Computed values

Within PBEsol, NbLuO4 (P-4m2) is found to have a volume of the unit cell of 65.08 Å³ and a number of atoms in the cell of 6.
Cu2CdSiTe4 (Aem2) was studied in r²SCAN, where its cell volume V (Z = 4) equals 906.1 Å³.
Within SevenNet-0 (machine-learned potential), Mn4NbTi3 (Fmmm) is found to have a unit-cell volume (64 atoms) of 873.4 Å³.
CrSO4Cl (C2/c) was studied in r2SCAN+U, where its cell volume (28 atoms) equals 380.5 Å³.
Within EAM (force field), D1a Cu4Ti is found to have a unit cell volume of 129.4 Å³ and a number of atoms in the cell of 10.
Ir5ScP (P4/mmm) was studied in r²SCAN, where its cell volume V (7 atoms) equals 103.5 Å³ and its volume per atom equals 14.78 Å³.
Al3NiCuIrLa3 (P-62m) was studied in PBEsol, where its unit cell volume (18 atoms) equals 362.7 Å³.
Within PET-OMat-S (machine-learned potential), ScYO3 (P2_1/m) is found to have a unit cell volume (10 atoms) of 138.6 Å³ and a volume per atom of 13.86 Å³.
Ga4BAs3Sb2 (R3m) was studied in PBEsol, where its cell volume (hexagonal axes) equals 692.8 Å³ and its number of atoms in the cell equals 30.
LiRbBr2 (R-3m) was studied in BEEF-vdW, where its volume of the unit cell (hexagonal axes) equals 375.7 Å³ and its number of formula units Z equals 3.
TlCsCl2 (Fm-3m) was studied in r2SCAN+rVV10, where its unit-cell volume (16 atoms) equals 491.2 Å³ and its volume per atom equals 30.70 Å³.
LuSc5N6 (P-3m1) was studied in BEEF-vdW, where its cell volume equals 142.8 Å³ and its number of formula units Z equals 1.
Within r²SCAN, PdZn2O3 (P-4m2) is found to have a volume of the unit cell (Z = 2) of 144.7 Å³.
Within r²SCAN, ordered In1.75Ga0.25O3 (C2/c) is found to have a unit cell volume of 1014 Å³ and a number of atoms in the cell of 80.
Within rev-vdW-DF2, PtMoSnSe6 (Cm) is found to have a conventional cell volume (Z = 2) of 411.6 Å³ and a volume per atom of 22.87 Å³.
Within HSE06+D3, AlLuTe3 (Cmc2_1) is found to have a cell volume V (20 atoms) of 627.2 Å³.